compound  space group  system  method  remark  result  lab value
silver gallium germanium sulfide  P1, triclinic  -  r2SCAN meta-GGA  -  V/N 23.0 Å³ per atom  -
GaP(110) (F4̄3m) covered by MgF₂(100) (P4₂/mnm)  -  -  r2SCAN+rVV10 with HSE06 band edges  -  valence-band edge of the film above that of the substrate -6.07 eV; conduction-band edge of the film above that of the substrate 1.35 eV  -
Ba2GaAsO  P21/m  -  r2SCAN+rVV10  -  elastic constant C44 37.9 GPa; elastic constant C55 8.5 GPa; elastic constant C66 25.3 GPa; elastic constant C15 2.4 GPa; elastic constant C25 3.9 GPa; elastic constant C35 15.7 GPa  -
cobalt arsenic sulfide  P2₁3, cubic  -  a model fitted to full electron-phonon transport (PBEsol, on bands fitted to HSE06's, with spin-orbit coupling)  -  optimal orientation-averaged p-type S²σ from a model fitted to full e-ph matrix elements 61 μW/(cm K²); optimized power factor S²σ for electron doping (directional mean, model calibrated on full matrix elements) 27 μW/(cm K²)  -
CuK₂Se₄Ta  Fddd, orthorhombic  -  r2SCAN and r2SCAN+rVV10  -  electronic part of the relative permittivity (εel) 4.73; ionic part of the relative permittivity 2.98; refraction index 2.17; double refraction 0.346; below-bandgap Fresnel reflectance 0.137; electronic polarisability 30.1 Å³ per formula unit  -
ClTe₂TlU  P2₁/m, monoclinic  -  r2SCAN+rVV10 shifted to the HSE06 gap  -  refractive index at 589 nm nearly normal to the bc plane 2.59; real part of the refractive index for E ∥ b at 589 nm 3.05; principal refractive index at 589 nm (axis inclined 5° to c) 3.03  -
P43212 SiO2(100) on P63mc CdSe(0001)A  -  -  r2SCAN+rVV10 with HSE06 band edges  -  valence-band edge of the film above that of the substrate -2.63 eV; conduction-band edge of the film above that of the substrate 3.50 eV  -
GeNa₂S₄Th  P2/m, monoclinic  -  r2SCAN meta-GGA  -  Th 6d orbital occupancy per atom 2.3; Th 5f orbital occupancy per atom 0.6; centroid of the occupied Th 5f PDOS (E_VBM = 0) -1.86 eV; Ge 4s orbital occupancy per atom 1.9; centroid of the occupied Ge 4s PDOS (E_VBM = 0) -5.99 eV; Ge 4p orbital occupancy per atom 1.7  -
Bi₂O₄Sr  R3̄m, rhombohedral  -  HSE06 hybrid DFT  -  electronic part of the relative permittivity (εel) 4.28; refraction index 2.07; double refraction 0.207; below-bandgap Fresnel reflectance 0.121; electronic polarisability 16.7 Å³ per formula unit  -
BBaO₃PSr₂  P6₃mc, hexagonal  -  r2SCAN meta-GGA  -  total (electronic + ionic) dielectric constant 12.3  -
Ba₆NNa₁₆  Im3̄m, cubic  neutral antisite barium on the sodium sublattice (8-fold site), 46-site supercell  HSE06 hybrid DFT  -  N(E) within ~0.4 eV of EF 0.679 states/eV per atom  -
yuanjiangite (AuSn)  -  -  r2SCAN meta-GGA  -  superconducting gap Δ 0.11 meV; London penetration depth λL 33 nm; coherence length ξ 1500 nm; Sommerfeld constant γ including the electron-phonon factor (1 + λ) 2.4 mJ/(K² mol of formula units); spin-summed density of states at the Fermi energy 0.32 per eV per atom; unscreened plasma frequency 7.4 eV  -
phosphorus(V) bromide  Pbcm, orthorhombic  (001) face, d_slab = 8.4 Å  DFT (PBEsol)  -  conduction band minimum below the vacuum level 4.37 eV  -
Ac2WN4  C2/m  -  r2SCAN meta-GGA  -  heat of formation -1.38 eV atom⁻¹  -
TiAl(110) (P4/mmm)/Ni₃S₂(101̄1) (R32) interface  -  -  r2SCAN+rVV10  -  work of separation 3.13 J m-2; shortest nearest-neighbour distance across the interface 2.31 Å; contact potential -0.53 eV  -
strontium diazide  Fddd, orthorhombic  -  r2SCAN meta-GGA  -  heat of formation -0.23 eV atom⁻¹  formation enthalpy 1.7 kcal/mol, or 0.0105 eV/atom
CdAs₂(100) (I4₁22)/BaAgSb(112̄0) (P6₃/mmc) interface, fit 2  -  -  r2SCAN+rVV10  -  work of separation 1.24 J m-2; shortest nearest-neighbour distance across the interface 2.59 Å; interface dipole (ID) 0.921 eV  -
Hg₄SSe₄Zn  Imm2, orthorhombic  -  DFT (PBEsol)  -  frequency of the lowest Γ-point optical mode (negative values denote imaginary frequencies) 15.28 cm^-1  -
O₁₂P₄Sb  C2/c, monoclinic  -  r2SCAN meta-GGA  -  electric field gradient Vzz at Sb -10.9 ×10²¹ V/m²; (Vxx − Vyy)/Vzz at the Sb site 0.49; magnitude of the Sb quadrupole coupling constant 143 MHz; highest Sb NQR frequency 41.3 MHz  -
RuSn₁₄Te₁₃  R3̄, rhombohedral  -  DFT (PBEsol)  -  V/N 29.4 Å³ per atom  -
TaVAl  Imma  -  DFT (PBEsol)  -  frequency of the lowest Γ-point optical mode (negative values denote imaginary frequencies) 109.9 cm^-1; total EPC strength λ 0.576; 300 K electron mean free path 2.859 nm  -
Al₈CoNi₄Pt  P2/m, monoclinic  -  TM  -  N(E) within ~0.4 eV of EF 0.289 states/eV per atom  -
cubic perovskite potassium manganese trifluoride  -  -  revPBE  -  elastic stiffness constant C33 85.7 GPa; elastic stiffness constant C44 23.2 GPa; elastic stiffness constant C66 23.2 GPa  C44 25.6 GPa (perovskite, single crystal, 298 K, Brillouin light scattering)
PdSeTe₂  P1̄, triclinic  -  r2SCAN+rVV10  -  Pd 4d orbital occupancy per atom 9.2; occupied Pd 4d band center relative to the Fermi level -3.68 eV; Te 5s orbital occupancy per atom 1.9; occupied Te 5s band center relative to the Fermi level -11.46 eV; Te 5p orbital occupancy per atom 4.0; occupied Te 5p band center relative to the Fermi level -3.23 eV  -
Zr3NbIn2  Cmmm  -  r2SCAN meta-GGA  -  reflectance at a wavelength of 450 nm 54 %; reflectance at a wavelength of 550 nm 55 %; reflectance at a wavelength of 633 nm 56 %; reflectance at a wavelength of 650 nm 56 %  -
H₂IKS  Pmma, orthorhombic  -  r2SCAN+rVV10  -  electric field gradient Vzz at K 1.01 ×10²¹ V/m²; (Vxx − Vyy)/Vzz at the K site 0.55; magnitude of the K quadrupole coupling constant 1.48 MHz; highest K NQR frequency 0.776 MHz; electric field gradient Vzz at H 1.96 ×10²¹ V/m²; (Vxx − Vyy)/Vzz at the H site 0.15  -
Mg4Ag2Ga  R-3m  -  r2SCAN meta-GGA  -  V/N 20.0 Å³ per atom  -
Ga₂MgN₄Si  Pmm2, orthorhombic  -  DFT-LDA  doubtful: it includes the strain energy of another functional's geometry  heat of formation -0.97 eV atom⁻¹  -
CoIrSi  Pnma, orthorhombic  -  r2SCAN meta-GGA  -  μ_Co 1.45 Bohr magnetons; μ_Ir 0.10 Bohr magnetons; μ_Si -0.04 Bohr magnetons  -
AgHfPt  P4/nmm, tetragonal  -  r2SCAN meta-GGA  -  Fermi-level DOS projected onto Hf 5d orbitals (per eV per Hf atom) 0.43; Fermi-level DOS projected onto Pt 5d orbitals (per eV per Pt atom) 0.099; Fermi-level DOS projected onto Ag 4d orbitals (per eV per Ag atom) 0.022  -
PS₂Se₂Y  P1̄, triclinic  -  r2SCAN+rVV10  -  electron effective mass me* at 15° to [11̄0] 0.68 m₀; electron effective mass me* at 19° to [111̄] 0.89 m₀; electron effective mass at 23° from the c axis 2.4 m₀  -
RuO4  P-43n  W on Ru's site  r2SCAN+rVV10, against HSE06's band edges  -  donor ionisation energy (EC − ED) 0.99 eV; energy of the defect's acceptor level (E_VBM = 0) 3.39 eV; deepest defect transition level, from the nearer of the VBM and CBM 0.99 eV  -